{"formula": "amorphous La70Al15Zr10Hf5 oxide", "xc": "r²SCAN+rVV10", "remark": "a learned potential made the glass; this method failed its lab check; its conductivities tend to be low", "Allen–Feldman thermal conductivity κAF at T = 600 K [W m-1 K-1]": 0.837}
{"formula": "amorphous Si59Sr33Ca8 oxynitride with 49% N", "xc": "r²SCAN+rVV10", "remark": "a learned potential made the glass; this method failed its lab check; its conductivities tend to be low", "Allen–Feldman thermal conductivity κAF at T = 600 K [W m-1 K-1]": 0.796}
{"formula": "amorphous Hf0.55Si0.45Ox", "xc": "r²SCAN+rVV10", "remark": "a learned potential made the glass; this method failed its lab check; its conductivities tend to be low", "Allen–Feldman thermal conductivity κAF at T = 600 K [W m-1 K-1]": 0.728}
{"formula": "amorphous Al0.5Si0.3Y0.2O1.65", "xc": "r²SCAN+rVV10", "remark": "a learned potential made the glass; this method failed its lab check; its conductivities tend to be low", "Allen–Feldman thermal conductivity κAF at T = 600 K [W m-1 K-1]": 1.12}
{"formula": "amorphous Sn78In17Si5 oxide", "xc": "r²SCAN+rVV10", "remark": "a learned potential made the glass; this method failed its lab check; its conductivities tend to be low", "Allen–Feldman thermal conductivity κAF at T = 600 K [W m-1 K-1]": 0.885}
{"formula": "amorphous Zr0.58Si0.23Ti0.19Ox", "xc": "r²SCAN+rVV10", "remark": "a learned potential made the glass; this method failed its lab check; its conductivities tend to be low", "Allen–Feldman thermal conductivity κAF at T = 600 K [W m-1 K-1]": 1.08}
{"formula": "amorphous Al0.52Si0.35Hf0.13O1.74", "xc": "r²SCAN+rVV10", "remark": "a learned potential made the glass; this method failed its lab check; its conductivities tend to be low", "Allen–Feldman thermal conductivity κAF at T = 100 K [W m-1 K-1]": 0.417, "Allen–Feldman thermal conductivity κAF at T = 150 K [W m-1 K-1]": 0.616, "Allen–Feldman thermal conductivity κAF at T = 200 K [W m-1 K-1]": 0.765, "Allen–Feldman thermal conductivity κAF at T = 250 K [W m-1 K-1]": 0.875, "Allen–Feldman thermal conductivity κAF at T = 400 K [W m-1 K-1]": 1.07, "Allen–Feldman thermal conductivity κAF at T = 500 K [W m-1 K-1]": 1.13}
{"formula": "amorphous Nb0.62La0.38O2.12", "xc": "r²SCAN+rVV10", "remark": "a learned potential made the glass; this method failed its lab check; its conductivities tend to be low", "Allen–Feldman thermal conductivity κAF at T = 100 K [W m-1 K-1]": 0.376, "Allen–Feldman thermal conductivity κAF at T = 150 K [W m-1 K-1]": 0.501, "Allen–Feldman thermal conductivity κAF at T = 200 K [W m-1 K-1]": 0.590, "Allen–Feldman thermal conductivity κAF at T = 250 K [W m-1 K-1]": 0.655, "Allen–Feldman thermal conductivity κAF at T = 400 K [W m-1 K-1]": 0.762, "Allen–Feldman thermal conductivity κAF at T = 500 K [W m-1 K-1]": 0.796}